Computed values

* Pt2VSe3 in P21/m: r²SCAN+rVV10 overall nucleus-to-nucleus thickness of the 2D sheet 4.41 Å, interlayer d-spacing of the bulk 6.85 Å, shortest interatomic distance between layers 3.28 Å
* monoclinic NbHfSe$_{4}$ in C2/m: r²SCAN+rVV10 overall nucleus-to-nucleus thickness of the 2D sheet 3.22 Å, monolayer strain on release from the crystal 0.0 %, interlayer d-spacing of the bulk 6.22 Å, shortest interatomic distance between layers 3.64 Å
* monoclinic MnSbSe$_{4}$ in C2/m: r²SCAN+rVV10 overall nucleus-to-nucleus thickness of the 2D sheet 3.08 Å, interlayer d-spacing of the bulk 5.95 Å, shortest interatomic distance between layers 3.64 Å
* SrSbS2F in P-1: r²SCAN+rVV10 overall nucleus-to-nucleus thickness of the 2D sheet 10.10 Å, interlayer d-spacing of the bulk 13.27 Å, shortest interatomic distance between layers 3.61 Å